{"formula": "W2VSe2S4", "sg": "P3m1, no. 156", "xc": "r2SCAN+rVV10", "magnetic moment on the vanadium atom [Bohr magnetons]": 0.97}
{"formula": "Co2Ba2ClF7", "sg": "P2_1/m, no. 11", "case": "for T = 300 K", "xc": "r2SCAN+U", "3rd-order/2nd-order force ratio in percent for thermal displacements with classical statistics": 23, "percentage of the inverse lifetime of heat-carrying phonons due to four-phonon collisions": 21, "100 × κC/(κP + κC)": 38}